Calculated properties

Crystal	Space group	Theory	Result
Rb2SnCl6	P-3m1	DFT (r2SCAN)	unit-cell volume (Z = 1) 263.3 Å³
Ti6CoCuRh4	I4/mmm, No. 139	BEEF-vdW	unit cell volume (24 atoms) 354.4 Å³